Simulation summary

crystal	space group	case	functional	result
CrGaSe₃	Pnma	at 300 K	r2SCAN	median heat-carrier speed in the most thermally conductive direction 1.7 km s⁻¹; median heat-carrier lifetime in the most thermally conductive direction 26 ps
AgLa₃SiS₇	P6₃	at 300 K	r2SCAN	median group velocity of heat-carrying phonons along the direction of lowest thermal conductivity 1.8 km s⁻¹; median phonon lifetime (heat-carrying modes, minimum-κ direction) 17 ps
ilmenite BiNaO₃	R3̄	at 600 K	r2SCAN	median heat-carrier speed in the most thermally conductive direction 1.9 km s⁻¹; median heat-carrier lifetime in the most thermally conductive direction 5.2 ps
CsTlY2S4	P-6m2	at 600 K	r²SCAN+rVV10	median heat-carrier speed in the most thermally conductive direction 1.7 km s⁻¹; median heat-carrier lifetime in the most thermally conductive direction 2.0 ps